CuHg2AlTe4 (Pmn21, No. 31), calculated at 300 K / r2SCAN+rVV10 / phononic part of the thermal conductivity for heat flow along the crystallographic a axis: 1.4 W/(m·K) / phonon thermal conductivity along b: 0.81 W/(m·K) / lattice thermal conductivity along the c axis: 1.0 W/(m·K)
Cs2CdH2Br6 (C2/m, No. 12) / r2SCAN+rVV10 / me*: 0.40 m_e
As2Te2S (P21/c, No. 14) / r2SCAN+rVV10 / enthalpy of formation: -0.06 eV atom⁻¹
Sb2Te3 (C2/m) / r2SCAN + SOC (remark: The undoped crystal's own electrons and holes change the coefficient by 10 μV/K or more up to 10¹⁹ per cm³ at 600 K and up to 10²⁰ at 900 K, and the second set's often at heavier doping and lower temperature too. Those values, of which some even have their sign reversed, hang on the gap, and on giving electrons and holes the same relaxation time. r2SCAN usually makes a gap too narrow. HSE06 gives these bands a gap of 0.38 eV) / Seebeck coefficient at zero doping and 300 K with 1/τ(E) ∝ DOS(E): -8 uV/K / Seebeck coefficient at zero doping and 600 K with 1/τ(E) ∝ DOS(E): -31 uV/K / Seebeck coefficient at zero doping and 900 K with 1/τ(E) ∝ DOS(E): -55 uV/K
C10H14BrN3O2 (Cc, No. 9) / r2SCAN+rVV10 / ΔE_hull: 155 meV atom⁻¹ / cohesive energy per atom: 4.66 eV atom⁻¹ / mass per unit volume: 1.67 g/cc
Lu4Hf3O12 (P-1) / r2SCAN meta-GGA / bulk elastic modulus: 182 GPa
Na2CoGeO4 (Pc) / r2SCAN+U / bulk elastic modulus: 77 GPa
CsNiPO4·6H2O (F-43m, No. 216) / r2SCAN+U / principal EFG component Vzz at the P site: 0.00 ×10²¹ V/m²
Sr3InGe3 (C2/m, No. 12) / r2SCAN meta-GGA / average volume per atom: 28.2 A^3/atom
CdTiCl6 (R-3, No. 148) / PET-OMat-S (machine-learned potential) / average volume per atom: 25.0 A^3/atom
Nb2Mn3Pt (R-3m, No. 166) / r2SCAN meta-GGA / magnitude of the Mn quadrupole coupling constant: 20.4 MHz / highest Mn NQR frequency: 6.07 MHz
CH14CoN11O7 (I41md, No. 109) / r2SCAN+rVV10 shifted to the HSE06 gap / direct absorption edge (α = 1 μm⁻¹): 3.62 eV / computed offset of the absorption onset above the band gap: 0.02 eV / direct absorption edge (α = 10 μm⁻¹): 5.04 eV / absorption coefficient at 589 nm from direct transitions: 0.00 per μm / maximum theoretical PV efficiency for a 0.5-micrometer-thick absorber (direct absorption only): 0.6 %
Sn5STe4 (C2/m, No. 12), in the Pb5STe4 lattice / HSE06 hybrid DFT / computed E_gap: 0.35 eV
Mn2CoSb (Imm2, No. 44) / r2SCAN meta-GGA / bulk elastic modulus: 80 GPa
CaMn(SeO4)2 (R-3, No. 148) / r2SCAN+U / average volume per atom: 12.6 A^3/atom
Cu2HgSnTe3S (Cm, No. 8) / r2SCAN + SOC (remark: The undoped crystal's own electrons and holes change the coefficient by 10 μV/K or more up to 10²⁰ per cm³ at 300 K, up to 10²⁰ at 600 K and up to 10²⁰ at 900 K, and the second set's often at heavier doping and lower temperature too. Those values, of which some even have their sign reversed, hang on the overlap, and on giving electrons and holes the same relaxation time. r2SCAN can close a real gap. HSE06 gives these bands a gap of 0.25 eV) / intrinsic carrier conc. (T = 300 K): 2.4e+19 cm⁻³ / intrinsic carrier conc. (T = 600 K): 3.8e+19 cm⁻³ / intrinsic carrier conc. (T = 900 K): 6.2e+19 cm⁻³
Nb2Ni3Ru3 (Pmmm, No. 47) / r2SCAN meta-GGA / bulk elastic modulus: 255 GPa
Ba2Cu2PuSe5 (C2/m, No. 12) / r2SCAN+rVV10 / maximum integrated spin magnetization within an atomic sphere: 4.40 μ_B
Sc2ZrNbGe2 (P-4m2, No. 115) / LDA+SOC (remark: doubtful: it includes the strain energy of another functional's geometry) / enthalpy of formation: -0.70 eV atom⁻¹
NiAuIn4 (P4/mmm, No. 123) / r2SCAN meta-GGA / (ρλ)_max (worst transport axis): 12.6 ×10⁻¹⁶ Ω m²
Zr3Pd2Zn4 (Cccm, No. 66) / r2SCAN meta-GGA / real relative permittivity (n² − k²) at 633 nm: -11 / ε″(633 nm): 28
BaCu2CdF8 (I422) / r2SCAN+U / maximum integrated spin magnetization within an atomic sphere: 0.78 μ_B / energy difference E_non-AM − EAM between the most stable non-altermagnetic and altermagnetic orders: -1.0 meV per magnetic atom
Sc2MgZn3 (P4/mmm, No. 123), (111) facet / r2SCAN meta-GGA / surface formation energy: 1.31 J/m2
Ga2GeS (I-42d, No. 122) / r2SCAN + SOC (remark: The undoped crystal's own electrons and holes change the coefficient by 10 μV/K or more up to 10¹⁸ per cm³ at 900 K, and the second set's often at heavier doping and lower temperature too. Those values hang on the gap, and on giving electrons and holes the same relaxation time. r2SCAN usually makes a gap too narrow. HSE06 gives these bands a gap of 1.54 eV) / intrinsic carrier conc. (T = 900 K): 2.9e+16 cm⁻³
CaSnSe2F (P4/nmm, No. 129) / r2SCAN+rVV10 / interband contribution to ε2 at 3 eV: 6.6 / interband contribution to ε2 at 5 eV: 7.3
Mo5Si2N4Te6S2 (P3) / HSE06 hybrid DFT / average volume per atom: 20.8 A^3/atom
Ca2MgRh2Sn3 (Cm, No. 8) / r2SCAN meta-GGA / unscreened Drude plasma frequency ħω_p: 3.77 eV / lowest of the three principal unscreened plasma energies: 3.09 eV / lowest volume plasmon energy Ep: 13.44 eV / solar absorptance at zero transmittance: 44 % / T_vis of a 10 nm film: 34 % / energy width ΔE of the hyperbolic window: 0.00 eV
Sr4SnTe5 (I4/mmm) / r2SCAN meta-GGA (remark: without LO-TO splitting) / ω_max(Γ): 141 cm-1
La2MgPd4Ga3 (P-4m2, No. 115) / r2SCAN meta-GGA / real relative permittivity (n² − k²) at 633 nm: -6.9 / ε″(633 nm): 8.8
CH4N2Se (Pmc21), +1.8% shear strain between [100] and [001] / HSE06+BSE / EB of the lowest-lying direct exciton: 1.040 eV / first bright exciton energy EX: 3.401 eV / n at 589 nm including e–h interaction: 2.049
CrZrWN3 (P3m1, No. 156) / optB88-vdW / enthalpy of formation: -0.84 eV atom⁻¹
InF3 (R-3c, No. 167), (0001)-plane biaxial strain: +0.75% / DFT (PBEsol) (remark: doubtful) / lattice parameter a: 5.385 Å / c-axis length: 14.49 Å; vs measured: unstrained InF3 (VF3 type, R-3c): a = 5.419, c = 14.43 Å